At the r2SCAN+rVV10 level, C₁₄H₁₄N₁₂O₆Zn [P1̄, No. 2] shows a compression modulus of 19 GPa.